{"formula": "NpSbO", "sg": "P4/nmm", "xc": "r2SCAN", "magnetic moment [μB per formula unit]": 0.00}
{"formula": "Sc3V11C12", "sg": "R-3", "xc": "r2SCAN", "magnetic moment per formula unit [μB]": 0.00}
{"formula": "Co4SiGe", "sg": "Pmn21", "xc": "r2SCAN", "magnetic moment per formula unit [μB]": 3.20}
{"formula": "Ti47NiBeGe47", "sg": "Pm", "xc": "r2SCAN", "net magnetic moment [μB per formula unit]": 0.00}
{"formula": "VMoCo2B6", "sg": "Amm2", "xc": "PBE", "total spin moment [μB per formula unit]": 0.00}
{"formula": "CoIr3", "sg": "P4/mmm", "xc": "LDA (VWN)", "magnetic moment [μB per formula unit]": 0.00}
{"formula": "LaScIr", "sg": "P4/nmm", "xc": "r2SCAN", "total magnetic moment [μB per formula unit]": 0.00}
{"formula": "AlCoF6", "sg": "R-3", "xc": "PBEsol", "remark": "another spin order may be lower", "total spin moment [μB per formula unit]": 4.0}
{"formula": "Cu2Cr4TeSe5Cl2", "sg": "P21", "xc": "r2SCAN", "net moment [μB/formula unit]": 12.00}
{"formula": "Pb2ScSbO6", "sg": "R3", "xc": "r2SCAN", "magnetic moment per formula unit [μB]": 0.00}
{"formula": "Cs3Pb2F9", "sg": "R3m", "xc": "r2SCAN+rVV10", "total magnetic moment [μB/formula unit]": 0.00}
{"formula": "MnFe2Ni3", "sg": "C2/m", "xc": "r2SCAN+rVV10", "remark": "another spin order may be lower", "total spin moment per formula unit [μB]": 11.57}
{"formula": "Hg3ZnF4", "sg": "P21/c", "xc": "r2SCAN+rVV10", "total spin moment per formula unit [μB]": 0.00}
{"formula": "Ba2MgO3", "sg": "C2/c", "xc": "r2SCAN", "net magnetic moment [μB per formula unit]": 0.00}
{"formula": "SrThOs4B4", "sg": "F222", "xc": "r2SCAN", "net magnetic moment [μB/formula unit]": 0.00}
{"formula": "ZnPtO2", "sg": "P42/mmc", "xc": "r2SCAN", "magnetic moment per formula unit [μB]": 0.00}
{"formula": "CoPdAl2", "sg": "P4/mmm", "xc": "r2SCAN", "net moment per formula unit [μB]": 1.10}
{"formula": "Heusler MgNi2In", "sg": "Fm-3m", "xc": "r2SCAN", "total spin moment per formula unit [μB]": 0.00}
{"formula": "Mn3B", "sg": "Cmcm", "xc": "r2SCAN", "net moment per formula unit [μB]": 0.00}
{"formula": "Li3FeNi2O6", "sg": "C2/m", "xc": "PBE+U", "remark": "other calculations of this phase find no net moment", "total spin moment per formula unit [μB]": 7.00}
{"formula": "VMoCo8", "sg": "P4/m", "xc": "r2SCAN+rVV10", "remark": "doubtful; another spin order may be lower", "net magnetic moment [μB per formula unit]": 11.79}
{"formula": "KGeWO5", "sg": "C2/c", "xc": "r2SCAN+U", "total magnetic moment [μB/formula unit]": 0.00}
{"formula": "CsCl-type GdCu", "xc": "HSEsol", "remark": "other calculations of this phase find no net moment", "magnetic moment per formula unit [μB]": 7.28}
{"formula": "HfTiVTe6", "sg": "P3m1", "xc": "TM", "remark": "another spin order may be lower", "total spin moment [μB/formula unit]": 1.27}